HISS run on orthorhombic Nb4TeSe (Imma, No. 74) (remark: doubtful: it includes the strain energy of another functional's geometry) finished: Nb2Se–Nb2Te mixing energy (P4/nmm endmembers as reference) = -3.175 meV/atom
hybrid DFT (HSE06) run on triclinic C16H14O4S2 (P-1, No. 2) finished: calculated band gap Eg = 3.78 eV
r2SCAN with HSE06 band edges run on orthorhombic Sr3WN4 (Pmn21, No. 31), Sr vacancy, 2a site at (0, 0.14, 0) finished: number of unpaired electrons (q = -1) = 1, number of unpaired electrons (q = -2) = 0.00
DFT (r2SCAN) run on interface between Sr and N-terminated diamond(110) finished: interfacial energy σ = 4.18 J m⁻²
DFT (r2SCAN) run on Ta7Nb2Pd (P-1) finished: bulk modulus B0 = 197 GPa
DFT (r2SCAN) run on tetragonal Na2BaSrSb2 (P-4m2, No. 115) finished: a-axis lattice constant = 5.502 angstrom, c-axis lattice parameter = 7.780 angstrom, mass per unit volume = 3.628 g/cm3, mean nearest-neighbour (NN) spacing = 3.354 angstrom
r2SCAN with HSE06 band edges run on interface between ScSi and InP(110) (remark: this method failed a lab check: a barrier's change between two contacts on one III–V crystal; this method failed a lab check: a barrier's change between two nitrides or other such compounds on Si or Ge) finished: n-SBH = 0.29 eV, p-SBH = 1.04 eV
r2SCAN+rVV10 run on melt-quenched amorphous B28C65H7 (1.862 g/cc) (remark: a learned potential made the glass) finished: system pressure = -2.5 GPa
r2SCAN+rVV10 run on P63/mmc K3As(10-10) on P-4m2 InGaAs2(100) [zincblende (110)] finished: interface separation energy = 0.69 J m⁻², shortest interatomic distance across the interface = 2.40 angstrom, interface dipole = -2.50 eV
DFT (r2SCAN) run on orthorhombic Rh8SbTe2 (Immm, No. 71) finished: ⟨q_Bader⟩(Rh) = -0.18 e, ⟨q_Bader⟩(Sb) = 0.74 e, ⟨q_Bader⟩(Te) = 0.35 e
r2SCAN with spin–orbit coupling run on ZnP4 (P41212), holes (remark: The undoped crystal's own electrons and holes change the coefficient by 10 μV/K or more up to 10¹⁸ per cm³ at 900 K, and the second set's often at heavier doping and lower temperature too. Those values hang on the gap, and on giving electrons and holes the same relaxation time. r2SCAN usually makes a gap too narrow. HSE06 gives these bands a gap of 1.55 eV) finished: thermopower at 900 K for a doping level of 1e+18 cm⁻³ = 528 μV K⁻¹, thermopower at 900 K for a doping level of 1e+19 cm⁻³ = 586 μV K⁻¹, thermopower at 900 K for a doping level of 1e+20 cm⁻³ = 392 μV K⁻¹, thermopower at 900 K for a doping level of 1e+21 cm⁻³ = 194 μV K⁻¹
DFT (r2SCAN) run on IrV2O6 (P42/mnm) finished: average volume per atom = 10.0 Å³ per atom